Ge5Sb3 (space group Pm-3m)
functional: AM05
conventional cell volume (8 atoms): 180.5 Å³

CsK4ClI4 (space group Immm, orthorhombic)
functional: hybrid DFT (HSE06)
conventional cell volume (20 atoms): 905.6 Å³

WTaS3Se (space group Pm, monoclinic)
functional: PBE+D3(BJ)
conventional cell volume: 225.2 Å³
number of formula units Z: 2

La2Ni2O5 (space group C2/c)
functional: DFT (r2SCAN)
conventional cell volume: 453.9 Å³
number of formula units Z: 4
volume per atom: 12.61 Å³

TaNb2Au6 (space group R-3m)
functional: PET-MAD-S 1.6 (machine-learned potential)
conventional cell volume (hexagonal axes, Z = 3): 464.1 Å³

LiPuSnCl6 (space group P-31c, trigonal)
functional: r2SCAN+rVV10
conventional cell volume (18 atoms): 479.5 Å³

rhombohedral zinc indium sulfide
functional: r2SCAN+rVV10
conventional cell volume (hexagonal axes): 476.9 Å³
number of atoms in the cell: 21
volume per atom: 22.71 Å³

Cd6S5Se (space group P1, triclinic)
functional: DFT (r2SCAN)
conventional cell volume: 312.2 Å³
number of atoms in the cell: 12

BaSrLa2Au8 (space group Immm, orthorhombic)
functional: DFT (PBEsol)
conventional cell volume: 595.4 Å³
number of atoms in the cell: 24

ordered Sn0.3Ge0.3Si0.4 (space group Imm2, orthorhombic)
functional: DFT (LDA)
conventional cell volume (20 atoms): 476.8 Å³

InBiSe2 (space group R-3m, rhombohedral)
functional: DFT (PBEsol)
conventional cell volume (hexagonal axes, Z = 3): 327.5 Å³

BaAgBi (space group P63/mmc)
functional: DFT (PBE)
conventional cell volume: 205.6 Å³
number of formula units Z: 2

scandium trihydride (space group R-3c, rhombohedral)
functional: DFT (r2SCAN)
conventional cell volume (hexagonal axes, Z = 6): 274.3 Å³
volume per atom: 11.43 Å³

Ge2Cd2SeTe3 (space group P3m1)
functional: rev-vdW-DF2
conventional cell volume: 261.8 Å³
number of formula units Z: 1

stannite Cu2HgGeTe4 (space group I-42m)
functional: PET-OMat-S (machine-learned potential)
conventional cell volume: 473.0 Å³
number of atoms in the cell: 16

AcGaWO6 (space group P312, trigonal)
functional: DFT (r2SCAN)
conventional cell volume (9 atoms): 124.5 Å³